With PET-MAD-S 1.6 (machine-learned potential), we obtain for orthorhombic InCuAuPd in F222, No. 22 a maximum zone-centre vibrational frequency of the computational cell of 185.4 cm^-1. With r2SCAN meta-GGA, we obtain for Cs2SbF5 in Cmcm a maximum zone-centre vibrational frequency of the computational cell of 530.0 cm^-1. Calculations on rhombohedral PtMnF6 in R-3, No. 148 (+1% uniaxial strain along [11-20]) with PET-OMat-S (machine-learned potential) yield a maximum zone-centre vibrational frequency of the computational cell of 606.4 cm^-1, a strain energy Es of 0.106 meV per atom and an applied uniaxial stress (σ > 0 for tension) of 0.243 GPa. With r2SCAN meta-GGA, we obtain for monoclinic ordered SnSe0.25S0.75 in Cm, No. 8 a maximum zone-centre vibrational frequency of the computational cell of 289.8 cm^-1 and an energy of mixing ΔE_mix (reference states: SnS and SnSe, both in space group I4/m) of 3.223 meV per atom. With HSE06 hybrid DFT, we obtain for Rb2K2BeAs2 in R-3m a maximum zone-centre vibrational frequency of the computational cell of 786.1 cm^-1. With r2SCAN meta-GGA, we obtain for tetragonal Co2Ir3 in I4/mmm, No. 139 (remark: doubtful) a maximum zone-centre vibrational frequency of the computational cell of 255.1 cm^-1. Calculations on monoclinic ordered In0.25Ga0.75As in Pm, No. 6 with r2SCAN meta-GGA yield a maximum zone-centre vibrational frequency of the computational cell of 264.0 cm^-1.